{"compound": "ZrTe2", "space_group": "P-3m1", "method": "PBE+D3(BJ)", "remark": "doubtful", "unit cell volume [Å³]": 85.15, "number of formula units Z": 1}
{"compound": "FePtO₃", "space_group": "R3̄", "method": "GGA-PBEsol", "remark": "not the ground state", "unit cell volume (hexagonal axes) [Å³]": 321.3, "number of formula units Z": 6}
{"compound": "Ga3AlTeSe3", "space_group": "P3m1", "method": "PET-OMAD-S+D3(BJ) (machine-learned potential)", "unit cell volume [Å³]": 388.2, "number of formula units Z": 2}
{"compound": "K₃Cu₂NiF₉", "space_group": "P3̄m1", "method": "r2SCAN+U", "unit cell volume [Å³]": 193.2, "number of formula units Z": 1}